compound & symmetry & functional & calculated smallest direct gap [eV] \\
\hline
AuCuNa$_2$Se$_2$ & C2/m, monoclinic & DFT (LDA) & 0.470 \\